First-principles data

## LaRhIn2 (Cmcm)
MACE-MPA-0 (machine-learned potential) results
cell volume (16 atoms): 379.2 Å³

## YRu2SiP (I4mm, no. 107)
r2SCAN+rVV10 results
cell volume (10 atoms): 158.7 Å³
volume per atom: 15.87 Å³

## KWO3 (Pm-3m)
LDA results
cell volume (5 atoms): 59.21 Å³

## Ca2BiTaO6 (R-3, no. 148)
SevenNet-0 (machine-learned potential) results
cell volume (hexagonal axes, 30 atoms): 434.3 Å³
volume per atom: 14.48 Å³

## Re4MnIr5 (Pmma, no. 51)
r2SCAN results
cell volume (20 atoms): 283.8 Å³

## TlAlPAs (I41md, no. 109)
MS-PBEl results
cell volume: 332.4 Å³
number of atoms in the cell: 16
volume per atom: 20.78 Å³

## Ag2ZnSiS2Se2 (Fmm2)
HSE12 results
cell volume (Z = 4): 724.5 Å³
volume per atom: 22.64 Å³

## Sr2AgRhO5 (Cmcm, no. 63)
r2SCAN results
cell volume: 472.3 Å³
number of formula units Z: 4

## RuCu3Al4 (Cmmm, no. 65)
MACE-MPA-0 (machine-learned potential) results
cell volume (16 atoms): 211.2 Å³

## Ba2Au6ZnGa (R-3m, no. 166)
r2SCAN results
cell volume (hexagonal axes, 30 atoms): 730.5 Å³

## half-Heusler titanium nickel tin
PBEsol results
cell volume (12 atoms): 201.8 Å³
volume per atom: 16.82 Å³

## BeZnSi2P4 (I-42m, no. 121)
r2SCAN results
cell volume (16 atoms): 283.0 Å³

## stannite CZGS
r2SCANh results
cell volume (Z = 2): 296.3 Å³
volume per atom: 18.52 Å³

## Ba3Al2ThO8 (P21)
r2SCAN results
cell volume (Z = 2): 435.1 Å³
volume per atom: 15.54 Å³

## Cu2HfAs2 (P-3m1, no. 164)
PET-OMAD-S (machine-learned potential) results
cell volume (Z = 1): 82.83 Å³
volume per atom: 16.57 Å³

## Rh3Ir (Pm-3m, no. 221)
r2SCAN results
cell volume: 55.32 Å³
number of formula units Z: 1

## Hf2Ge (I4/mcm, no. 140)
TM results
cell volume: 225.7 Å³
number of atoms in the cell: 12

## CaLaSi2 (Cmcm, no. 63)
r2SCAN+D3(BJ) results
cell volume (Z = 4): 389.5 Å³

## KAg3ZrSeS3 (R3m, no. 160)
MS-PBEl results
cell volume (hexagonal axes): 759.8 Å³
number of atoms in the cell: 27

## CoPt2Zn (P4/mmm, no. 123)
r2SCAN results
cell volume: 55.16 Å³
number of atoms in the cell: 4

## Na3Mg2SbO6 (C2/m)
r2SCAN results
cell volume: 263.3 Å³
number of atoms in the cell: 24
volume per atom: 10.97 Å³

## CsNaTe (P4/nmm, no. 129)
r2SCAN+rVV10 results
cell volume (Z = 2): 237.1 Å³

## HgFeAl4Se8 (F-43m, no. 216)
MACE-MPA-0 (machine-learned potential) results
cell volume (56 atoms): 1265 Å³

## AlB2-type molybdenum diboride
r2SCAN results
cell volume (Z = 1): 26.20 Å³